formula	space group	functional	result
BiSbTe₃	R3m	r2SCAN+D3(BJ)	conventional cell volume (hexagonal axes) 507.2 Å³; number of atoms in the cell 15
Mo₄VN₄	I4/m	SOGGA11	unit-cell volume 184.2 Å³; number of atoms in the cell 18
LiAg₃	P6₃/mmc	DFT-PBEsol	volume of the conventional unit cell (8 atoms) 127.9 Å³
LuH₂Cl	R3̄m	HSE06+D3(BJ)	unit-cell volume (hexagonal axes, 24 atoms) 312.5 Å³; volume per atom 13.02 Å³
HfMoPtS₆	P3m1	DFT (LDA)	cell volume 163.1 Å³; number of formula units Z 1; volume per atom 18.12 Å³
In₃ScAl₂N₆	P31m	LAK	unit-cell volume 166.8 Å³; number of formula units Z 1
Cu	Fm-3m	SevenNet-0 (machine-learned potential)	unit cell volume (4 atoms) 47.14 Å³
Sc3Y2GaN6	P3m1	DFT-r2SCAN	volume of the conventional unit cell 173.0 Å³; number of formula units Z 1
Sn₅MgO₆	P4mm	r2SCAN+D3(BJ)	conventional cell volume (Z = 1) 207.5 Å³
Cs₂TlRhF₆	Fm3̄m	DFT-r2SCAN	unit-cell volume 786.0 Å³; number of atoms in the cell 40
CaAu	Pm3̄m	DFT-PBE	unit cell volume (2 atoms) 48.32 Å³
Ti₂Te	P6₃/mmc	DFT-HSE06	cell volume (6 atoms) 118.2 Å³
CsK₂V₃F₁₂	P1̄	r2SCAN+U	cell volume V (18 atoms) 310.5 Å³; volume per atom 17.25 Å³
PtAgCu2	C2/m	SevenNet-0 (machine-learned potential)	unit cell volume (8 atoms) 116.3 Å³
K₄O(O₂)	I4/mcm	DFT-r2SCAN	cell volume (28 atoms) 565.0 Å³
Sn3AsO4F3	R3	DFT-HSE06	volume of the conventional unit cell (hexagonal axes) 635.6 Å³; number of formula units Z 3